crystal	symmetry	case	functional	result
InSiTe	R-3m	V_In	r2SCAN+rVV10 with HSE06 band edges	E_ZPL (electron capture, initial charge 0) 0.74 eV; E_rel (e⁻ capture at q = 0) 0.14 eV; mean phonon energy of the q → q − 1 electron-capture transition with q = 0 19 meV; HR factor S, lower limit (e⁻ capture, charge state 0) 7.1; classical nonradiative multiphonon (NMP) barrier for electron capture in charge state 0 0.67 eV; PL band maximum ħω_max for radiative capture of a CBM electron in charge state 0 0.60 eV
CdCu2Se3SiTe	Cm	In_Cd	r2SCAN with HSE06 band edges	E_ZPL (hole capture, initial charge 0) 1.16 eV; lattice relaxation energy for hole capture by the 0 charge state 0.30 eV; mean phonon energy ħω for hole capture at q = 0 23 meV; lower-bound Huang-Rhys factor for capture of a hole by the defect with charge 0 12.7; classical NMP hole-capture barrier (initial charge state 0) 0.63 eV; peak emission energy Eem for hole capture at charge 0 (if radiative) 0.87 eV